Computed values

| formula | symmetry | method | remark | result |
|---|---|---|---|---|
| Co4MoMn3 | #139 | MACE-MPA-0 (machine-learned potential) | - | shear modulus (Hill average) 79.86 GPa; Young's modulus (Hill average) 197.8 GPa; highest zone-centre vibration of the computed cell 234.7 cm⁻¹; Poisson's ratio (Hill average) 0.239; longitudinal speed of sound in a polycrystal 5.130 km/s; transverse speed of sound in a polycrystal 3.006 km/s |
| Bi2LiK2Rb3 | #166 | PET-OMat-S+D3(BJ) (machine-learned potential) | - | shear modulus (Hill average) 6.26 GPa; Young's modulus (Hill average) 16.11 GPa; elastic constant C11 25.93 GPa; elastic constant C12 8.72 GPa; elastic constant C13 3.28 GPa; elastic constant C33 31.04 GPa |
| AlGa2In3Sb6 | #25 | PET-OMat-S (machine-learned potential) | - | shear modulus (Hill average) 21.81 GPa; Young's modulus (Hill average) 55.47 GPa; Poisson's ratio (Hill average) 0.271; Vickers hardness (empirical estimate) 3.294 GPa; longitudinal speed of sound in a polycrystal 3.666 km/s; transverse speed of sound in a polycrystal 2.054 km/s |
| Sn2CaS3 | #164 | PET-MAD-S 1.6 (machine-learned potential) | - | shear modulus (Hill average) 31.70 GPa; Young's modulus (Hill average) 80.66 GPa; elastic constant C11 94.94 GPa; elastic constant C12 32.32 GPa; elastic constant C13 45.80 GPa; elastic constant C33 94.12 GPa |
| Zr2Hf2O | #164 | HSE12s | doubtful: the cell is unstable against strain in DFT | shear modulus (Hill average) 69.62 GPa; Young's modulus (Hill average) 177.9 GPa; elastic constant C11 219.4 GPa; elastic constant C12 95.58 GPa; elastic constant C13 80.52 GPa; elastic constant C33 248.9 GPa |
| AlAuHf | #216 | PET-MAD-S 1.6 (machine-learned potential) | - | shear modulus (Hill average) 39.20 GPa; Young's modulus (Hill average) 107.2 GPa; elastic constant C11 175.7 GPa; elastic constant C12 113.4 GPa; elastic constant C44 45.70 GPa; Poisson's ratio (Hill average) 0.367 |
| Ga5RuHf | #123 | PET-OMat-S (machine-learned potential) | - | shear modulus (Hill average) 45.89 GPa; Young's modulus (Hill average) 120.6 GPa; elastic constant C11 174.4 GPa; elastic constant C12 50.37 GPa; elastic constant C13 89.01 GPa; elastic constant C33 173.7 GPa |
| ThNa2P2 | #164 | PET-OMat-S+D3(BJ) (machine-learned potential) | - | shear modulus (Hill average) 31.97 GPa; Young's modulus (Hill average) 80.23 GPa; elastic constant C11 111.5 GPa; elastic constant C12 33.31 GPa; elastic constant C13 35.63 GPa; elastic constant C33 69.76 GPa |
| AuSr2Sb | #38 | GAM | doubtful: it relaxed to a cell whose proportions differ from the given one's by over 8% | shear modulus (Hill average) 12.38 GPa; Young's modulus (Hill average) 32.32 GPa; energy relative to the Fm-3m structure 85.39 meV/atom; Poisson's ratio (Hill average) 0.305; longitudinal speed of sound in a polycrystal 2.747 km/s; transverse speed of sound in a polycrystal 1.455 km/s |
| Cu5Ni2 | #166 | PET-OMat-S (machine-learned potential) | - | shear modulus (Hill average) 60.96 GPa; Young's modulus (Hill average) 162.1 GPa; elastic constant C11 266.4 GPa; elastic constant C12 115.0 GPa; elastic constant C13 96.36 GPa; elastic constant C33 275.5 GPa |
| CaNb2O6 | C2/m | PET-OMAD-S (machine-learned potential) | - | shear modulus (Hill average) 47.86 GPa; Young's modulus (Hill average) 123.2 GPa; Poisson's ratio (Hill average) 0.287; longitudinal speed of sound in a polycrystal 6.066 km/s; transverse speed of sound in a polycrystal 3.317 km/s; elastic Debye temperature 460.8 K |
| MnCdS2 | #25 | GGA-PBEsol | not the ground state | shear modulus (Hill average) 16.22 GPa; Young's modulus (Hill average) 44.87 GPa; largest spin moment on one atom 4.273 μB; Poisson's ratio (Hill average) 0.383; longitudinal speed of sound in a polycrystal 4.513 km/s; transverse speed of sound in a polycrystal 1.964 km/s |
| ZrNb3Pd4Ga4 | Cm | PET-OMat-S (machine-learned potential) | - | shear modulus (Hill average) 54.19 GPa; Young's modulus (Hill average) 145.0 GPa; highest zone-centre vibration of the computed cell 244.2 cm⁻¹; energy of mixing from NbPdGa and ZrPdGa in the I4mm structure 1.647 meV/atom; Poisson's ratio (Hill average) 0.338; longitudinal speed of sound in a polycrystal 4.923 km/s |
| SnInMg2Sr | #107 | PET-OMAD-S (machine-learned potential) | - | shear modulus (Hill average) 21.65 GPa; Young's modulus (Hill average) 54.55 GPa; elastic constant C11 55.60 GPa; elastic constant C12 27.87 GPa; elastic constant C13 24.77 GPa; elastic constant C33 77.12 GPa |
| Al2Co3Ta | #123 | MACE-MPA-0 (machine-learned potential) | - | shear modulus (Hill average) 88.39 GPa; Young's modulus (Hill average) 230.6 GPa; elastic constant C11 297.7 GPa; elastic constant C12 128.1 GPa; elastic constant C13 154.2 GPa; elastic constant C33 298.8 GPa |
| MnCrW2 | #225 | r²SCAN | doubtful | shear modulus (Hill average) 132.7 GPa; Young's modulus (Hill average) 347.6 GPa; elastic constant C11 494.9 GPa; Poisson's ratio (Hill average) 0.310; longitudinal speed of sound in a polycrystal 5.728 km/s; transverse speed of sound in a polycrystal 3.006 km/s |
| RuCrZrTa | #99 | MACE-MPA-0 (machine-learned potential) | - | shear modulus (Hill average) 81.79 GPa; Young's modulus (Hill average) 214.3 GPa; elastic constant C11 361.8 GPa; elastic constant C12 110.9 GPa; elastic constant C13 109.5 GPa; elastic constant C33 311.2 GPa |
| Hf3SSe5 | P31m | PET-OMAD-S+D3(BJ) (machine-learned potential) | - | shear modulus (Hill average) 32.48 GPa; Young's modulus (Hill average) 77.93 GPa; elastic constant C11 114.8 GPa; elastic constant C12 22.93 GPa; elastic constant C13 15.66 GPa; elastic constant C33 66.24 GPa |
| Ca3MgPBiI2 | #6 | GGA-PBEsol | - | shear modulus (Hill average) 17.52 GPa; Young's modulus (Hill average) 43.76 GPa; Poisson's ratio (Hill average) 0.249; longitudinal speed of sound in a polycrystal 3.494 km/s; transverse speed of sound in a polycrystal 2.021 km/s |
| Au2W3Ti3 | #155 | PET-MAD-S 1.6 (machine-learned potential) | - | shear modulus (Hill average) 91.35 GPa; Young's modulus (Hill average) 237.2 GPa; elastic constant C11 332.1 GPa; elastic constant C12 153.0 GPa; elastic constant C13 133.2 GPa; elastic constant C33 274.9 GPa |
| HgBeGeS4 | #82 | SevenNet-0 (machine-learned potential) | - | shear modulus (Hill average) 19.59 GPa; Young's modulus (Hill average) 50.75 GPa; elastic constant C11 60.36 GPa; elastic constant C12 29.12 GPa; elastic constant C13 34.37 GPa; elastic constant C33 55.60 GPa |
| In3PAsSb | #21 | GGA-PBEsol | - | shear modulus (Hill average) 25.14 GPa; Young's modulus (Hill average) 65.20 GPa; Poisson's ratio (Hill average) 0.296; Vickers hardness (empirical estimate) 3.796 GPa; longitudinal speed of sound in a polycrystal 4.006 km/s; transverse speed of sound in a polycrystal 2.154 km/s |
| CaPd3Si2 | P6/mmm | SevenNet-l3i5 (machine-learned potential) | - | shear modulus (Hill average) 46.54 GPa; Young's modulus (Hill average) 124.0 GPa; elastic constant C11 165.1 GPa; elastic constant C12 77.26 GPa; elastic constant C13 104.0 GPa; elastic constant C33 238.6 GPa |
| W7Ta | #123 | PET-MAD-S 1.6 (machine-learned potential) | - | shear modulus (Hill average) 118.7 GPa; Young's modulus (Hill average) 302.0 GPa; elastic constant C11 378.6 GPa; elastic constant C12 144.1 GPa; elastic constant C13 142.0 GPa; elastic constant C33 376.4 GPa |
| Sc4SiO8 | C2/m | MACE-MPA-0 (machine-learned potential) | - | shear modulus (Hill average) 55.62 GPa; Young's modulus (Hill average) 145.4 GPa; Poisson's ratio (Hill average) 0.308; longitudinal speed of sound in a polycrystal 7.372 km/s; transverse speed of sound in a polycrystal 3.887 km/s; elastic Debye temperature 570.6 K |
| Sc6P3TeSe2 | #12 | SevenNet-0 (machine-learned potential) | - | shear modulus (Hill average) 37.13 GPa; Young's modulus (Hill average) 96.66 GPa; Poisson's ratio (Hill average) 0.302; longitudinal speed of sound in a polycrystal 5.476 km/s; transverse speed of sound in a polycrystal 2.918 km/s; elastic Debye temperature 354.2 K |
| NiAuSn | I4/mmm | MACE-MPA-0 (machine-learned potential) | - | shear modulus (Hill average) 19.87 GPa; Young's modulus (Hill average) 55.62 GPa; elastic constant C11 122.9 GPa; elastic constant C12 61.92 GPa; elastic constant C13 80.54 GPa; elastic constant C33 151.9 GPa |
| Zn5Mg2S4Se3 | #160 | PET-MAD-S 1.6 (machine-learned potential) | - | shear modulus (Hill average) 27.17 GPa; Young's modulus (Hill average) 71.28 GPa; elastic constant C11 107.0 GPa; elastic constant C12 43.20 GPa; elastic constant C13 37.22 GPa; elastic constant C33 118.8 GPa |
| CSe2 | P42/mnm | optPBE-vdW | - | shear modulus (Hill average) 1.50 GPa; Young's modulus (Hill average) 4.08 GPa; elastic constant C11 5.27 GPa; elastic constant C12 4.21 GPa; elastic constant C13 4.88 GPa |
| NiPtRu2 | #47 | PET-OMAD-S (machine-learned potential) | - | shear modulus (Hill average) 140.1 GPa; Young's modulus (Hill average) 361.4 GPa; Poisson's ratio (Hill average) 0.289; longitudinal speed of sound in a polycrystal 5.719 km/s; transverse speed of sound in a polycrystal 3.113 km/s; elastic Debye temperature 438.7 K |
| Ni3Co3Fe | #8 | EAM (force field) | - | shear modulus (Hill average) 66.79 GPa; Young's modulus (Hill average) 177.2 GPa; Poisson's ratio (Hill average) 0.326; longitudinal speed of sound in a polycrystal 5.442 km/s; transverse speed of sound in a polycrystal 2.763 km/s; elastic Debye temperature 413.5 K |
| MnCd4Se2Te3 | #44 | PET-OMat-S (machine-learned potential) | not the ground state | shear modulus (Hill average) 13.58 GPa; Young's modulus (Hill average) 36.50 GPa; Poisson's ratio (Hill average) 0.344; longitudinal speed of sound in a polycrystal 3.283 km/s; transverse speed of sound in a polycrystal 1.601 km/s; elastic Debye temperature 167.3 K |